Ga1 La2 Pd3 Zn4 [P-4m2, tetragonal] | r2SCAN | cell volume V (Z = 1): 194.4 Å³
Cl1 F2 Na3 [C2/m, monoclinic] | PBEsol | cell volume V (24 atoms): 375.6 Å³
Ni1 Sb4 Sn1 Zr10 [I422, tetragonal] | r2SCAN | cell volume V (Z = 2): 690.2 Å³
Ag4LiZn3 [Im-3m] | r2SCAN | cell volume V (16 atoms): 246.0 Å³
C8 Ge1 Si7 [R3m, rhombohedral] | MACE-MPA-0 (machine-learned potential) | cell volume V (hexagonal axes, 48 atoms): 516.3 Å³
Br4 Cl1 Li5 [I4/mmm, tetragonal] | SevenNet-l3i5 (machine-learned potential) | cell volume V: 406.1 Å³ | number of formula units Z: 2
Al1 As1 In3 P3 [Pmm2, orthorhombic] | PBEsol | cell volume V (8 atoms): 197.5 Å³
La1 Si2 Y1 [Amm2, orthorhombic] | SCAN | cell volume V: 189.7 Å³ | number of formula units Z: 2 | volume per atom: 23.71 Å³